Computed values

crystal & symmetry & method & remark & result \\
\hline
NaLiBr$_{2}$ (sodium lithium bromide) & P4/mmm, no. 123 & PET-OMAD-S (machine-learned potential) & - & unit cell volume 92.96 Å³; number of formula units Z 1; volume per atom 23.24 Å³ \\
SnZrSrBaO$_{6}$ & F$\bar{4}$3m, no. 216 & LDA & - & unit cell volume (40 atoms) 550.0 Å³ \\
intermetallic Ca$_{3}$Ag$_{2}$ZnPb$_{3}$ & P$\bar{6}$m2, no. 187 & r2SCAN & - & unit cell volume (9 atoms) 234.4 Å³ \\
AuIr$_{2}$Y$_{6}$Te$_{3}$ & C2/m & r2SCAN+rVV10 & - & unit cell volume 644.6 Å³; number of atoms in the cell 24; volume per atom 26.86 Å³ \\
Cr3Mn2 & I4/mmm & r2SCAN+rVV10 & - & unit cell volume (10 atoms) 129.7 Å³; volume per atom 12.97 Å³ \\
intermetallic TaMo$_{15}$ & Pm$\bar{3}$m, no. 221 & vdW-DF3-opt2 & - & unit cell volume (16 atoms) 250.6 Å³ \\
MnCo2Ge & I4/mmm & HSE12s & doubtful & unit cell volume 113.7 Å³; number of formula units Z 2 \\
intermetallic SrRhPdBi$_{2}$ & P2$_{1}$/m, no. 11 & r2SCAN+rVV10 & - & unit cell volume 243.9 Å³; number of atoms in the cell 10 \\
Au$_{3}$InGe$_{4}$ (gold indium germanide) & P$\bar{3}$m1, no. 164 & PET-MAD-S 1.6 (machine-learned potential) & - & unit cell volume (Z = 2) 332.2 Å³ \\
intermetallic Mg$_{8}$RhZn$_{2}$ & C2/m, no. 12 & r2SCAN & - & unit cell volume 421.1 Å³; number of formula units Z 2; volume per atom 19.14 Å³ \\
NbSi$_{2}$P$_{4}$ & R3m, no. 160 & r2SCAN+D4 & - & unit cell volume (hexagonal axes, 21 atoms) 405.9 Å³ \\
intermetallic CaGa$_{4}$ & C2/m, no. 12 & MACE-MPA-0 (machine-learned potential) & - & unit cell volume 205.4 Å³; number of atoms in the cell 10 \\
intermetallic ThPaBi & I4/mmm, no. 139 & r2SCAN+rVV10 & - & unit cell volume 353.6 Å³; number of formula units Z 4 \\
Y$_{2}$RuO$_{6}$ (yttrium ruthenium oxide) & C2/c, no. 15 & r2SCAN & - & unit cell volume 456.8 Å³; number of formula units Z 4 \\
CsCdCrCl$_{6}$ (cesium cadmium chromium chloride) & P312, no. 149 & r2SCAN+U+rVV10 & - & unit cell volume 279.9 Å³; number of atoms in the cell 9; volume per atom 31.10 Å³ \\
RbKAuAs (rubidium potassium gold arsenide) & P2$_{1}$/m, no. 11 & r2SCAN & - & unit cell volume 249.9 Å³; number of formula units Z 2 \\